DFT results

Calculations on marcasite-type ruthenium diantimonide with SCAN+rVV10 yield a unit cell volume (6 atoms) of 126.4 Å³.
Calculations on Zn2Na2O3 [P2_1/c] with HSE06 yield a volume of the conventional unit cell (14 atoms) of 179.9 Å³.
With r2SCAN, we obtain for Y7Ge3N2 [Cmmm] a conventional cell volume (Z = 2) of 516.2 Å³.
With HSE06, we obtain for Ru2ZrSc [I4/mmm] a cell volume V (Z = 2) of 132.7 Å³.
With PET-OMat-S (machine-learned potential), we obtain for Sb2GaP3 [R3] a conventional cell volume (hexagonal axes) of 931.7 Å³ and a number of formula units Z of 6.
Calculations on PuSrN2 [R-3m] with r2SCAN yield a unit-cell volume (hexagonal axes, 12 atoms) of 198.1 Å³.
With r2SCAN, we obtain for In4Ir2Hf5 [Pbam] a unit cell volume (Z = 2) of 445.3 Å³ and a volume per atom of 20.24 Å³.
Calculations on CaBa2C3N6 [C2/m] with LDA yield a volume of the conventional unit cell of 410.7 Å³, a number of atoms in the cell of 24 and a volume per atom of 17.11 Å³.
Calculations on LuAP [R3c] with SevenNet-0 (machine-learned potential) yield a cell volume V (hexagonal axes, Z = 6) of 309.5 Å³ and a volume per atom of 10.32 Å³.
With PET-OMat-S (machine-learned potential), we obtain for MnZn3 [P-6m2] (remark: not the ground state) a unit cell volume of 57.31 Å³ and a number of atoms in the cell of 4.
With PBEsol, we obtain for CsNaSe [P4/nmm] a unit cell volume of 221.7 Å³, a number of formula units Z of 2 and a volume per atom of 36.94 Å³.
With r2SCAN, we obtain for Ga5Hg3Ac2 [P-4m2] a unit-cell volume (10 atoms) of 232.2 Å³.
Calculations on RuScGe [P-62m] with rSCAN yield a volume of the unit cell (Z = 3) of 144.8 Å³.
Calculations on Ta4GaZnC2 [P-6m2] with r2SCAN yield a unit cell volume of 113.8 Å³, a number of atoms in the cell of 8 and a volume per atom of 14.22 Å³.
With r2SCAN, we obtain for ZnCu4Ca [F-43m] a cell volume of 350.6 Å³ and a number of formula units Z of 4.
Calculations on Ca9C2Sb2Te [P-3m1] with r2SCAN yield a cell volume V (Z = 1) of 377.4 Å³.
With r2SCAN, we obtain for SrB2O4 [Pbcn] a unit cell volume of 343.8 Å³ and a number of formula units Z of 4.
With HSE06, we obtain for ordered ZnS0.25Se0.25Te0.5 [Cm] a conventional cell volume of 402.9 Å³ and a number of atoms in the cell of 16.
Calculations on Pd4SnBi [F-43m] with WC yield a unit cell volume (Z = 4) of 437.2 Å³.
Calculations on Ag2CuSr3As3 [R32] with r2SCAN yield a unit cell volume (hexagonal axes, 27 atoms) of 658.2 Å³.
With r2SCAN+rVV10, we obtain for Sc5SiTe4 [R-3m] a unit-cell volume (hexagonal axes, Z = 3) of 731.4 Å³.
Calculations on SnLa2SrO6 [R3] with PBEsol yield a unit cell volume (hexagonal axes) of 467.8 Å³ and a number of atoms in the cell of 30.
Calculations on GeNbCSn [Pmm2] with PBE yield a unit cell volume (4 atoms) of 83.16 Å³.
Calculations on body-centered cubic vanadium with EAM (force field) yield a unit cell volume of 27.82 Å³ and a number of atoms in the cell of 2.
With PBE+D3(BJ), we obtain for AlB3N4 [Imm2] a cell volume of 158.1 Å³ and a number of formula units Z of 2.
Calculations on Be3Fe [P3m1] with r2SCAN yield a cell volume V of 101.9 Å³ and a number of atoms in the cell of 12.
With PBEsol, we obtain for La4Zr3TiBi2Sb2 [C2] a volume of the conventional unit cell of 652.8 Å³, a number of formula units Z of 2 and a volume per atom of 27.20 Å³.
Calculations on Be3HgSTe3 [Amm2] with vdW-DF2 yield a cell volume V of 406.8 Å³, a number of atoms in the cell of 16 and a volume per atom of 25.42 Å³.
Calculations on EuMnCoP2 [I-4m2] with PBEsol yield a unit cell volume of 144.9 Å³, a number of atoms in the cell of 10 and a volume per atom of 14.49 Å³.
With r2SCAN, we obtain for Y10Ge3As3 [P-62m] a unit cell volume (16 atoms) of 393.3 Å³.
Calculations on Ba2SiSe5 [Cm] with PBEsol yield a unit cell volume of 473.1 Å³ and a number of atoms in the cell of 16.
Calculations on ordered Sr0.75Ca0.25O [Pm-3m] with PET-OMat-S (machine-learned potential) yield a volume of the unit cell (8 atoms) of 134.7 Å³.